Simulation summary

| compound | symmetry | case | method | remark | result |
|---|---|---|---|---|---|
| orthorhombic Sn₂SeTe | Pmmn, orthorhombic | - | DFT (LDA) | - | density of states within about 0.2 eV of the Fermi energy 0.156 states/eV per atom |
| orthorhombic Hf₂O | Pnnm, orthorhombic | - | vdW-DF-cx | - | density of states within about 0.2 eV of the Fermi energy 0.314 states/eV per atom |
| theta-TaN | - | (10-10) biaxial strain, ε = -3.6% | DFT (r2SCAN) | - | density of states within about 0.2 eV of the Fermi energy 0.026 states/eV per atom; energy difference ΔE with respect to the unstrained lattice 78.98 meV atom⁻¹; average in-plane normal stress (+ tensile, − compressive) -34.78 GPa |
| trigonal MoRuIrO₆ | P3m1, trigonal | (0001) biaxial strain, ε = +1% | r²SCAN+SOC | - | density of states within about 0.2 eV of the Fermi energy 0.259 states/eV per atom; highest spin moment of any atom 1.737 Bohr magnetons; largest magnitude of the atomic orbital moment μ_L 0.060 Bohr magnetons |
| monoclinic CoSi | C2/m, monoclinic | - | hybrid DFT (HSE06) | - | density of states within about 0.2 eV of the Fermi energy 0.458 states/eV per atom; average v_F 5.924 10⁵ m/s |
| Ni2CuIn | Fm-3m | - | DFT (LDA) | - | density of states within about 0.2 eV of the Fermi energy 0.573 states/eV per atom; average v_F 5.270 10⁵ m/s |
| TaRh2Al | P4/mmm | on the lattice of WRh2Al | DFT (LDA) | - | density of states within about 0.2 eV of the Fermi energy 0.453 states/eV per atom; average v_F 6.533 10⁵ m/s |
| hexagonal NbSi₂ | P6/mmm, hexagonal | - | DFT (LDA) | doubtful | density of states within about 0.2 eV of the Fermi energy 0.609 states/eV per atom; average v_F 6.533 10⁵ m/s |
| orthorhombic TaIrSi₂ | Pmc2₁, orthorhombic | - | hybrid DFT (HSE06) | - | density of states within about 0.2 eV of the Fermi energy 0.172 states/eV per atom |
| Ti6Pb2O | P-3m1 | - | vdW-DF2 | - | density of states within about 0.2 eV of the Fermi energy 1.039 states/eV per atom |
| Sn2Cd3Te5 | R-3m | - | DFT-PBEsol | - | density of states within about 0.2 eV of the Fermi energy 0.228 states/eV per atom |
| cubic perovskite BaBiO₃ | - | at a pressure of 2 GPa | OFR2 | - | density of states within about 0.2 eV of the Fermi energy 0.158 states/eV per atom |